Calculated properties

TiPdAuGa [F-43m, no. 216] was studied in DFT (r2SCAN), where its reflectivity at 450 nm equals 48 %, its reflectivity at 550 nm equals 49 %, its reflectivity at 633 nm equals 41 % and its reflectivity at 650 nm equals 41 %.

An O self-interstitial in Bi₂Pt₂O₇ pyrochlore (chemical potentials set by the host's decomposition products) was studied in r2SCAN with HSE06 band edges (remark: further charges may be stable), where its defect formation energy at mid-gap equals 2.32 eV.

Y₄Pd₃Ge [Pmm2, no. 25] was studied in DFT (r2SCAN), where its N(E_F) equals 0.68 per eV per atom.

Within DFT (r2SCAN), Bi₂Ge₃O₉ [P6₃/m, no. 176] is found to have a Bi phonon band center of 106 cm⁻¹, a Ge phonon band center of 300 cm⁻¹ and an O phonon band center of 444 cm⁻¹.

Within DFT (r2SCAN), BaPt₂InSn [P2₁/m, no. 11] is found to have a DOS(E_F) (with SOC) of 0.56 per eV per atom.

Within r2SCAN+rVV10, glassy 90.5In₂O₃-9.5ZnO (mol%) (remark: a learned potential made the glass) is found to have a Cahill-Pohl minimum thermal conductivity at 300 K of 0.85 W/mK, a glass-limit thermal conductivity from Cahill's formula for T ≫ Θ_D of 0.94 W/mK, a v_L of 4.76 km/s and a v_T of 2.40 km/s.

Within DFT (r2SCAN), LiLa₂TaO₆ [P2₁/c, no. 14] is found to have an enthalpy of formation of -3.4 eV/atom.

Zr2Cr2Si2C [C2/m] was studied in DFT (r2SCAN), where its stiffness matrix element C46 equals 9.6 GPa.

Within revTPSS, RbPbSbBr₂Cl₄ [C2, no. 5] is found to have an average electron effective mass of 0.81 m₀.

Within r2SCAN with HSE06 band edges, an Al-on-Mg substitution in MgSiAsP [Cc, no. 9] is found to have a (1+/0) thermodynamic transition level below the conduction band edge of 0.04 eV.

Hf₂FeAg [P4/mmm, no. 123] was studied in DFT (r2SCAN), where its V_zz(Ag) equals -4.46 ×10²¹ V/m² and its η of the EFG at Ag equals 0.00.

Within DFT (r2SCAN), WCoP [Pnma] is found to have an imaginary part of the interband dielectric function at 0.5 eV of 48, an imaginary part of the interband dielectric function at 0.75 eV of 42, an imaginary part of the interband dielectric function at 1 eV of 37, an imaginary part of the interband dielectric function at 1.25 eV of 28, an imaginary part of the interband dielectric function at 1.5 eV of 24 and an imaginary part of the interband dielectric function at 2 eV of 28.